Computed values

Sc4Hf2Si6O19N2 (space group C2/m) by derived from first-order quasi-harmonic phonons in HSE06 (with r²SCAN's k-mesh correction) => HSE06-calculated strength of the thermoelastic relaxation at room temperature 1.16 parts per thousand